First-principles data

Sr4Mn4SnGe3 (space group I4mm, tetragonal) by GGA-PBEsol (remark: not the ground state) => volume 23.6 Å³/atom
Rb2Tl3PuO6 (space group C2/m, monoclinic) by r²SCAN => site moments (Pu) 1.12 μB
Y2Rh6B (space group Fm-3m) by r²SCAN => reflectance (450 nm) 56 %, reflectance (550 nm) 49 %, reflectance (633 nm) 41 %, reflectance (650 nm) 47 %
CdC4N2H4Cl2 (space group C2/m, monoclinic) by r2SCAN+rVV10 => highest phonon frequency 3197 cm-1, mean phonon frequency 921 cm-1, Debye temperature of the mean phonon frequency 1766 K, widest phonon gap 1551 cm-1, zero point energy 171.2 meV/atom, isochoric specific heat at 298 K 0.597 J/(g K)
cubic CaF2 by r²SCAN => band gap's slope at 300 K (by thermal expansion) -0.35 meV/K, band gap's zero point shift (by thermal expansion) -70 meV, band gap's shift at 300 K (by thermal expansion) -135 meV
Hf4GeSi (space group P4/mcc, tetragonal) by r²SCAN => volume 18.9 Å³/atom
Sc2ZnN (space group Cmcm, orthorhombic) by r²SCAN => interband ε2 (0.5 eV) 33, interband ε2 (0.75 eV) 33, interband ε2 (1 eV) 22, interband ε2 (1.25 eV) 21, interband ε2 (1.5 eV) 16, interband ε2 (2 eV) 11
CdSe/AlAs0.3125Sb0.6875 on InAs(110) by HSE06+SOC => hole barrier from the first layer into the second -1.08 eV, calculated first layer's gap 1.38 eV, calculated second layer's gap 1.48 eV
K2Zr(BO3)2 (space group R-3m), Al on Zr's site by r2SCAN with HSE06 band edges (remark: further charges may be stable) => unpaired electrons (charge 0) 1, unpaired electrons (charge -1) 0.00
Ca3TlN (space group Pm-3m), Cd substituting for Ca, 1 in 24 by r²SCAN (remark: doubtful) => substitution energy 1.39 eV
GaF3·3H2O (space group R3m, rhombohedral) by HSE => calculated least direct gap 7.96 eV, calculated band gap with spin-orbit coupling 7.75 eV
AlGeBr5 (space group Cc, monoclinic) by r2SCAN+rVV10 => energy above hull 51 meV/atom, cohesive energy 3.08 eV/atom, density 3.57 g/cm³
La2Rh3AlSi4 (space group P-4m2, tetragonal) by r²SCAN => states at the Fermi level per eV per atom of its element (La 5d) 0.62, states at the Fermi level per eV per atom of its element (La 4f) 0.082, states at the Fermi level per eV per atom of its element (Rh 4d) 0.48, states at the Fermi level per eV per atom of its element (Al 3p) 0.20, states at the Fermi level per eV per atom of its element (Si 3p) 0.38
BaAl(BO3)F2 (space group P-62c, hexagonal), O(F) center by r2SCAN with HSE06 band edges => zero phonon line (electron capture at charge 0) 5.40 eV, relaxation energy (electron capture at charge 0) 1.64 eV, mean phonon energy (electron capture at charge 0) 61 meV, lower bound on the Huang Rhys factor (electron capture at charge 0) 26.7, classical barrier to nonradiative capture (electron capture at charge 0) 2.16 eV, emission peak if radiative (electron capture at charge 0) 3.76 eV
V5B2Sb (space group I4/mcm, tetragonal) by r²SCAN => electrons per atom (filled shells, V 3d) 4.0, band centre from the Fermi level (filled shells, V 3d) -2.05 eV, electrons per atom (filled shells, B 2p) 2.7, band centre from the Fermi level (filled shells, B 2p) -3.70 eV, electrons per atom (filled shells, Sb 5s) 1.4, band centre from the Fermi level (filled shells, Sb 5s) -11.12 eV
ScCuGe (space group P31m, trigonal), Al(Ge) center (next to 3 Cu and 6 Sc), sublattice concentration 1/9 by HSE => density of states within about 0.4 eV of the Fermi level 0.200 states/eV per atom